First-principles data

r2SCAN+U predicts that K₃Mn₂Cl₂F₅ (I4/mmm, No. 139) has an energy separation to the next valence band of the same spin of 0.00 eV.
r2SCAN+rVV10 predicts that OsIBr₃ (Cc, No. 9) has an energy separation to the next valence band of the same spin of 0.00 eV.
r2SCAN+U+rVV10 predicts that KAgMoBr6 (C2/c) has an energy separation to the next valence band of the same spin of 0.00 eV.
r2SCAN+rVV10 gives cesium bismuth protactinium sulfide (Cs₂Bi₂PaS₆) (C2/m, No. 12) an energy separation to the next valence band of the same spin of 1.74 eV and a splitting between the highest spin-up and highest spin-down valence states of 1.80 eV.
r²SCAN predicts that Cu₃O₂(SO₄) (P2₁, No. 4) has an energy separation to the next valence band of the same spin of 0.00 eV.
r2SCAN+rVV10 gives sodium lead uranium selenide (Na₂Pb₃USe₆) (C2/m, No. 12) an energy separation to the next valence band of the same spin of 0.09 eV.
r2SCAN+U gives FeGaTeO₆ (P3̄1c, No. 163) an energy separation to the next valence band of the same spin of 0.01 eV.
r²SCAN gives ScCmSe3 (Cmcm) an energy separation to the next valence band of the same spin of 0.21 eV.
r2SCAN+U predicts that cubic rubidium manganese trichloride has an energy separation to the next valence band of the same spin of 0.00 eV.
r2SCAN+U+rVV10 gives rubidium chromium iodide (Rb₂CrI₅) (Cm, No. 8) an energy separation to the next valence band of the same spin of 0.00 eV.
r2SCAN+U+rVV10 predicts that RbMgNiCl6 (C2) has an energy separation to the next valence band of the same spin of 0.15 eV.
r2SCAN+U predicts that FePO₄ (ferric phosphate) (I4̄, No. 82) has an energy separation to the next valence band of the same spin of 0.00 eV.
r2SCAN+U+rVV10 predicts that thallium silver iron bromide (TlAgFe₂Br₈) (C2/m, No. 12) has an energy separation to the next valence band of the same spin of 0.03 eV.
r2SCAN+rVV10 gives Na2ReBr6 (R-3) an energy separation to the next valence band of the same spin of 0.12 eV.
r²SCAN gives CaEu2TeO6 (R-3) an energy separation to the next valence band of the same spin of 0.00 eV.
r²SCAN predicts that Ac2IrO6 (P21/c) has an energy separation to the next valence band of the same spin of 0.06 eV.
r2SCAN+U+rVV10 predicts that thallium iron bromide (TlFe₂Br₈) (C2/m, No. 12) has an energy separation to the next valence band of the same spin of 0.69 eV.
r2SCAN+U gives FeTaO4 (Cmmm) an energy separation to the next valence band of the same spin of 0.03 eV.
r2SCAN+U gives Cs2MnF4 (I4/mmm) an energy separation to the next valence band of the same spin of 0.39 eV.
r2SCAN+U predicts that thallium lead cerium chloride (TlPbCeCl₆) (P3̄1c, No. 163) has an energy separation to the next valence band of the same spin of 0.00 eV and a splitting between the highest spin-up and highest spin-down valence states of 1.21 eV.
r2SCAN+U predicts that Ba4FeTa10O30 (Imm2) has an energy separation to the next valence band of the same spin of 0.99 eV and a splitting between the highest spin-up and highest spin-down valence states of 0.78 eV.
r2SCAN+U predicts that magnesium cobalt oxide (MgCo₄O₈) (R3m, No. 160) has an energy separation to the next valence band of the same spin of 0.00 eV.
r2SCAN+U gives CaMoSiO₅ (C2/c, No. 15) an energy separation to the next valence band of the same spin of 0.00 eV.
r2SCAN+U gives manganese tin oxide (MnSnO₄) (Cmmm, No. 65) an energy separation to the next valence band of the same spin of 0.38 eV.